{"formula": "NbHSe2", "sg": "P63/mmc", "xc": "vdW-DF-cx", "calculated excess of a free layer's least direct gap over its band gap [eV]": 0.40, "depth of a free layer's highest filled level below the vacuum's [eV]": 6.13, "step in the vacuum level across a free layer [eV]": 0.00, "calculated excess of a free layer's band gap over the crystal's [eV]": 0.85, "net moment of a free layer [μB per nm²]": 0}
{"formula": "GeWO4", "sg": "Pmmn", "xc": "r2SCAN+D4", "calculated excess of a free layer's least direct gap over its band gap [eV]": 0.11, "depth of a free layer's highest filled level below the vacuum's [eV]": 6.81, "step in the vacuum level across a free layer [eV]": 0.00, "calculated excess of a free layer's band gap over the crystal's [eV]": 0.84, "net moment of a free layer [μB per nm²]": 0}
{"formula": "2H-MoSeS", "sg": "P63mc", "xc": "r2SCAN+D4", "calculated excess of a free layer's least direct gap over its band gap [eV]": 0.04, "depth of a free layer's highest filled level below the vacuum's [eV]": 5.84, "step in the vacuum level across a free layer [eV]": 0.75, "calculated excess of a free layer's band gap over the crystal's [eV]": 0.67, "net moment of a free layer [μB per nm²]": 0}
{"formula": "Bi2OS2", "sg": "P4/nmm", "xc": "rev-vdW-DF2", "calculated excess of a free layer's least direct gap over its band gap [eV]": 0.00, "depth of a free layer's highest filled level below the vacuum's [eV]": 5.28, "step in the vacuum level across a free layer [eV]": 0.00, "calculated excess of a free layer's band gap over the crystal's [eV]": 0.06, "net moment of a free layer [μB per nm²]": 0}
{"formula": "NbSe2Br2", "sg": "C2/m", "xc": "vdW-DF-cx", "calculated excess of a free layer's least direct gap over its band gap [eV]": 0.02, "depth of a free layer's highest filled level below the vacuum's [eV]": 5.30, "step in the vacuum level across a free layer [eV]": 0.00, "calculated excess of a free layer's band gap over the crystal's [eV]": 0.45, "net moment of a free layer [μB per nm²]": 0}
{"formula": "LiBiPoI2", "sg": "R3m", "xc": "optB86b-vdW", "calculated excess of a free layer's least direct gap over its band gap [eV]": 0.10, "depth of a free layer's highest filled level below the vacuum's [eV]": 6.04, "step in the vacuum level across a free layer [eV]": 1.63, "calculated excess of a free layer's band gap over the crystal's [eV]": 0.18, "net moment of a free layer [μB per nm²]": 0}
{"formula": "Lu(OH)Cl2", "sg": "C2/m", "xc": "r2SCAN+D4", "calculated excess of a free layer's least direct gap over its band gap [eV]": 0.11, "depth of a free layer's highest filled level below the vacuum's [eV]": 8.04, "step in the vacuum level across a free layer [eV]": 0.00, "calculated excess of a free layer's band gap over the crystal's [eV]": 0.40, "net moment of a free layer [μB per nm²]": 0}
{"formula": "Mo2SBr2", "sg": "Cmcm", "xc": "r2SCAN+rVV10", "calculated excess of a free layer's least direct gap over its band gap [eV]": 0.00, "depth of a free layer's highest filled level below the vacuum's [eV]": 5.07, "step in the vacuum level across a free layer [eV]": 0.00, "calculated excess of a free layer's band gap over the crystal's [eV]": 0.02, "net moment of a free layer [μB per nm²]": 0}
{"formula": "YOCl", "sg": "Pmmn", "xc": "optB86b-vdW", "calculated excess of a free layer's least direct gap over its band gap [eV]": 0.00, "depth of a free layer's highest filled level below the vacuum's [eV]": 8.39, "step in the vacuum level across a free layer [eV]": 0.00, "calculated excess of a free layer's band gap over the crystal's [eV]": 0.24, "net moment of a free layer [μB per nm²]": 0}
{"formula": "Cs2BaS2", "sg": "R-3m", "xc": "r2SCAN+rVV10", "calculated excess of a free layer's least direct gap over its band gap [eV]": 0.00, "depth of a free layer's highest filled level below the vacuum's [eV]": 1.94, "step in the vacuum level across a free layer [eV]": 0.00, "calculated excess of a free layer's band gap over the crystal's [eV]": -0.99, "net moment of a free layer [μB per nm²]": 0}
{"formula": "Lu2SiI2", "sg": "R-3m", "xc": "r2SCAN+rVV10", "calculated excess of a free layer's least direct gap over its band gap [eV]": 0.51, "depth of a free layer's highest filled level below the vacuum's [eV]": 4.61, "step in the vacuum level across a free layer [eV]": 0.00, "calculated excess of a free layer's band gap over the crystal's [eV]": 0.05, "net moment of a free layer [μB per nm²]": 0}
{"formula": "2H-SnS2", "sg": "P-3m1", "xc": "r2SCAN+rVV10", "calculated excess of a free layer's least direct gap over its band gap [eV]": 0.26, "depth of a free layer's highest filled level below the vacuum's [eV]": 7.11, "step in the vacuum level across a free layer [eV]": 0.00, "calculated excess of a free layer's band gap over the crystal's [eV]": 0.22, "net moment of a free layer [μB per nm²]": 0}
{"formula": "Be2H(NH2)Br2", "sg": "C2", "xc": "r2SCAN+rVV10", "calculated excess of a free layer's least direct gap over its band gap [eV]": 0.04, "depth of a free layer's highest filled level below the vacuum's [eV]": 7.33, "step in the vacuum level across a free layer [eV]": 0.92, "calculated excess of a free layer's band gap over the crystal's [eV]": 0.21, "net moment of a free layer [μB per nm²]": 0}